{"formula": "C14H8Mn2MoN12", "sg": "P-1", "xc": "r2SCAN+rVV10", "max. atomic-sphere spin moment ms [μB]": 4.08}